According to r²SCAN's bands fitted to HSE06's (with spin-orbit coupling), As₄S₄ (arsenic(II) sulfide) (I-42m) (temperature: 600, bands: hse06, doping: 21) has an Eg used (HSE06+SOC, < 0 for band overlap) of 2.17 eV.